With DFT-r2SCAN, we obtain for Se4 Si1 Zn2 in I-42m an entropy of lattice vibrations at 50 K of 30.8 J/(mol K), an entropy of lattice vibrations at 100 K of 87.5 J/(mol K), an entropy of lattice vibrations at 200 K of 177.1 J/(mol K), an entropy of lattice vibrations at 298 K of 239.4 J/(mol K), an entropy of lattice vibrations at 600 K of 355.6 J/(mol K) and an entropy of lattice vibrations at 1000 K of 443.8 J/(mol K).

Calculations on Mg2(SO3)(SO4) in P-1 with DFT-r2SCAN yield an entropy of lattice vibrations at 50 K of 15 J/(mol K), an entropy of lattice vibrations at 100 K of 51 J/(mol K), an entropy of lattice vibrations at 200 K of 124 J/(mol K), an entropy of lattice vibrations at 298 K of 188 J/(mol K), an entropy of lattice vibrations at 600 K of 337 J/(mol K) and an entropy of lattice vibrations at 1000 K of 464 J/(mol K).

With r2SCAN+U, we obtain for Ba2 F1 Fe1 O3 in P4/nmm an entropy of lattice vibrations at 50 K of 15.4 J/(mol K), an entropy of lattice vibrations at 100 K of 56.0 J/(mol K), an entropy of lattice vibrations at 200 K of 131.6 J/(mol K), an entropy of lattice vibrations at 298 K of 188.3 J/(mol K), an entropy of lattice vibrations at 600 K of 301.0 J/(mol K) and an entropy of lattice vibrations at 1000 K of 388.5 J/(mol K).

With DFT-r2SCAN, we obtain for AgIrAsO6 in P-31c an entropy of lattice vibrations at 50 K of 16.2 J/(mol K), an entropy of lattice vibrations at 100 K of 50.4 J/(mol K), an entropy of lattice vibrations at 200 K of 118.8 J/(mol K), an entropy of lattice vibrations at 298 K of 180.0 J/(mol K), an entropy of lattice vibrations at 600 K of 313.2 J/(mol K) and an entropy of lattice vibrations at 1000 K of 422.1 J/(mol K).

Calculations on C6H8CdCl2N2 in P21/m with r2SCAN+rVV10 yield an entropy of lattice vibrations at 50 K of 36 J/(mol K), an entropy of lattice vibrations at 100 K of 89 J/(mol K), an entropy of lattice vibrations at 200 K of 177 J/(mol K), an entropy of lattice vibrations at 298 K of 249 J/(mol K), an entropy of lattice vibrations at 600 K of 428 J/(mol K) and an entropy of lattice vibrations at 1000 K of 602 J/(mol K).

Calculations on Ag1 Au1 Ba1 Se4 Sn1 in C2 with r2SCAN+rVV10 yield an entropy of lattice vibrations at 50 K of 81.6 J/(mol K), an entropy of lattice vibrations at 100 K of 171.2 J/(mol K), an entropy of lattice vibrations at 200 K of 291.2 J/(mol K), an entropy of lattice vibrations at 298 K of 367.2 J/(mol K), an entropy of lattice vibrations at 600 K of 504.0 J/(mol K) and an entropy of lattice vibrations at 1000 K of 605.6 J/(mol K).

With DFT-r2SCAN, we obtain for Co1 Mn2 S8 Ti2 in C2/m an entropy of lattice vibrations at 50 K of 25 J/(mol K), an entropy of lattice vibrations at 100 K of 98 J/(mol K), an entropy of lattice vibrations at 200 K of 246 J/(mol K), an entropy of lattice vibrations at 298 K of 358 J/(mol K), an entropy of lattice vibrations at 600 K of 572 J/(mol K) and an entropy of lattice vibrations at 1000 K of 736 J/(mol K).

With r2SCAN+U+rVV10, we obtain for Br9 Mo2 Rb3 in P6_3/mmc an entropy of lattice vibrations at 50 K of 154 J/(mol K), an entropy of lattice vibrations at 100 K of 323 J/(mol K), an entropy of lattice vibrations at 200 K of 536 J/(mol K), an entropy of lattice vibrations at 298 K of 671 J/(mol K), an entropy of lattice vibrations at 600 K of 910 J/(mol K) and an entropy of lattice vibrations at 1000 K of 1088 J/(mol K).

Calculations on MgMnTe2 in P-4m2 with r2SCAN+rVV10 yield an entropy of lattice vibrations at 50 K of 31.6 J/(mol K), an entropy of lattice vibrations at 100 K of 69.2 J/(mol K), an entropy of lattice vibrations at 200 K of 125.2 J/(mol K), an entropy of lattice vibrations at 298 K of 162.0 J/(mol K), an entropy of lattice vibrations at 600 K of 229.6 J/(mol K) and an entropy of lattice vibrations at 1000 K of 280.4 J/(mol K).

With r2SCAN+rVV10, we obtain for AgIrCl6 in C2 an entropy of lattice vibrations at 50 K of 45.6 J/(mol K), an entropy of lattice vibrations at 100 K of 108.0 J/(mol K), an entropy of lattice vibrations at 200 K of 210.4 J/(mol K), an entropy of lattice vibrations at 298 K of 281.6 J/(mol K), an entropy of lattice vibrations at 600 K of 415.2 J/(mol K) and an entropy of lattice vibrations at 1000 K of 516.0 J/(mol K).

With DFT-r2SCAN, we obtain for S2 Zr9 in I4_1/amd an entropy of lattice vibrations at 50 K of 31 J/(mol K), an entropy of lattice vibrations at 100 K of 117 J/(mol K), an entropy of lattice vibrations at 200 K of 262 J/(mol K), an entropy of lattice vibrations at 298 K of 362 J/(mol K), an entropy of lattice vibrations at 600 K of 547 J/(mol K) and an entropy of lattice vibrations at 1000 K of 686 J/(mol K).

Calculations on CaAl9ZrO15(BO3) in P63/m with DFT-r2SCAN yield an entropy of lattice vibrations at 50 K of 9 J/(mol K), an entropy of lattice vibrations at 100 K of 48 J/(mol K), an entropy of lattice vibrations at 200 K of 192 J/(mol K), an entropy of lattice vibrations at 298 K of 354 J/(mol K), an entropy of lattice vibrations at 600 K of 759 J/(mol K) and an entropy of lattice vibrations at 1000 K of 1113 J/(mol K).